AgKCsF6 (space group C2)
functional: r2SCAN
closest Ag–F contact distance: 1.93 Å
closest K–F contact distance: 2.58 Å
closest Cs–F contact distance: 2.93 Å

CuLiSr2P2 (space group Pmm2), superlattice period 2 + 2
functional: PET-OMat-S (machine-learned potential)
volume: 22 A^3/atom

RhTi3 (space group Fm-3m)
functional: r2SCAN
remark: not the ground state
lowest zone-center optical phonon frequency (negative if imaginary): 179.4 cm-1

Fr3TeF8 (space group I-42m)
functional: r2SCAN
hole eff. mass (ab plane): 9.8 mₑ
hole mass parallel to the c-axis: 11 mₑ

PdTbAs (space group Pnma)
functional: r2SCAN
elastic tensor component C11: 164 GPa
elastic tensor component C12: 79.1 GPa
elastic tensor component C13: 67.5 GPa
elastic tensor component C22: 193 GPa
elastic tensor component C23: 100 GPa
elastic tensor component C33: 202 GPa

InGa3N4 (space group P-43m), Ce on In's site, in equilibrium with the phases into which the crystal would decompose
functional: r2SCAN with HSE06 band edges
remark: further charges may be stable
defect formation energy E^f for a mid-gap Fermi level: 1.18 eV

Hf5CN4 (space group R-3m)
functional: r2SCAN
remark: metallic, and in good metals electrons carry most of the heat
Pugh's ratio B/G: 1.57
longitudinal sound velocity: 6.11 km s⁻¹
shear sound velocity: 3.59 km s⁻¹
average sound speed v_avg: 3.98 km s⁻¹
Θ_D: 521 K
minimum lattice thermal conductivity κ_min: 1.4 W/(m·K)

Ni6PtGe (space group P-6m2), Pt_Ni⁰ (site 1 of 2), 24-atom cell, μ_i = μ_i(pure element)
functional: PBEsol
energy of formation: 0.2 eV

Pd4Ni2Ge3 (space group Amm2), (001) biaxial strain, ε_∥ = +2%, ε_⊥ = 0
functional: r2SCAN
mean nearest-neighbour (NN) spacing: 2.481 Å
shortest Ni–neighbor distance in the first coordination shell: 2.562 Å
longest Ni–X distance (X = first-shell neighbor): 3.234 Å

Mn24Ti5 (space group I-43m)
functional: r2SCAN
partial DOS of Ti 3d states at E_F per eV and Ti atom: 0.73
partial DOS of Mn 3d states at E_F per eV and Mn atom: 0.51

Be2BaAsP (space group I4mm)
functional: r2SCAN
EFG tensor eigenvalue V_zz for P: -1.43 ×10²¹ V/m²
η of the EFG at P: 0.00

Sc2MnGeSi (space group C2/m)
functional: r2SCAN
maximum magnon propagation speed: 67 km s⁻¹

TiZrSc2Y2Ca2O12 (space group Pc)
functional: r2SCAN
volume: 12 A^3/atom

InGa3AsSb3 (space group R3m)
functional: PET-OMat-S (machine-learned potential)
lowest zone-center optical phonon frequency (negative if imaginary): 30.85 cm-1

TaV4B6 (space group Cmmm)
functional: r2SCAN
ε_1 at 633 nm: 0.84
imaginary dielectric function ε_2(633 nm): 20

Ag2TeSe2S (space group Cc)
functional: r2SCAN+rVV10
hydrostatic pressure coefficient of the energy gap: -684 meV/GPa
calculated band gap volume deformation potential: 11.1 eV
modulus of hydrostatic compression: 16.2 GPa

AgPt2Hf (space group I4/mmm)
functional: r2SCAN
average volume of hafnium atoms by Bader partitioning: 12.1 Å³
average volume of platinum atoms by Bader partitioning: 19.4 Å³
average volume of silver atoms by Bader partitioning: 15.3 Å³

CsBr2 (space group I4/mmm)
functional: r2SCAN+SOC
r2SCAN+SOC band gap: 2.05 eV

aluminum orthophosphate (space group I-4)
functional: r2SCAN
remark: signs depend on the cell's orientation
electronic term of the EO tensor element r41: -0.36 pm/V
electronic term of the EO tensor element r63: -0.36 pm/V

CuOHCl (space group P2_1/c)
functional: r2SCAN+U+rVV10
E_hull: 0.0 meV per atom
calculated density: 3.83 g/cm^3
lab value: CuOHCl (hexagonal): density = 3.78 g/cm³

Na2Sb2C2O4F6 (space group C2/c)
functional: r2SCAN
elastic tensor component C11: 69.6 GPa
elastic tensor component C12: 26.0 GPa
elastic tensor component C13: 14.6 GPa
elastic tensor component C22: 63.9 GPa
elastic tensor component C23: 14.0 GPa
elastic tensor component C33: 33.8 GPa

PdDyAs (space group Pnma)
functional: r2SCAN
occupied As 4p band center relative to the Fermi level: -3.90 eV

BaP3 (space group C2/m), at T = 300 K
functional: r2SCAN+rVV10
median mean free path (MFP) of heat-conducting phonons: 40 nm
median v_g (heat carriers): 2.4 km s⁻¹
median phonon lifetime (heat-carrying modes): 15 ps

BiLaGeO5 (space group Pbca)
functional: HSE06
calculated bandgap energy: 4.8 eV

ULiK2Se4 (space group P2/m)
functional: r2SCAN+rVV10
electron effective mass along b: 3.5 mₑ
effective electron mass at 8° to the a direction: 16 mₑ

MgSiAs2(110)/Nd2S3(100) stack
functional: r2SCAN+rVV10
work of separation: 0.91 J/m2
d_min (film–substrate): 2.16 Å
potential step due to the interface dipole: 0.01 eV

BaGeS2 (space group Pm)
functional: r2SCAN
volume: 26 A^3/atom

Mn2As2Se5 (space group P6_3/mmc)
functional: r2SCAN+rVV10
E_form: -0.5 eV/atom

In3O2 (space group P-3m1), wavelength: 633, thickness: 10
functional: PBEsol
a* (redness/greenness): 4
b*: 2
CIELAB chroma: 5
fraction of incident solar radiation absorbed by a flat surface: 28 %
light transmittance τ_v of a layer of thickness 10 nm under daylight illumination: 67 %
width of the energy window where the principal components of Re ε differ in sign: 1.25 eV

TaVW4 (space group P4/mmm)
functional: r2SCAN
ε_1 at 633 nm: -0.97
imaginary dielectric function ε_2(633 nm): 22

ferrous tantalate (space group P4_2/mnm)
functional: r2SCAN
magnetic moment per atom: 0.0 μB/atom

elpasolite cesium sodium yttrium fluoride (space group Fm-3m), conduction electrons
functional: r2SCAN+SOC
thermoelectric power at 600 K and a carrier density of 1e+18 cm⁻³: -484 μV K⁻¹
thermoelectric power at 600 K and a carrier density of 1e+19 cm⁻³: -289 μV K⁻¹
thermoelectric power at 600 K and a carrier density of 1e+20 cm⁻³: -117 μV K⁻¹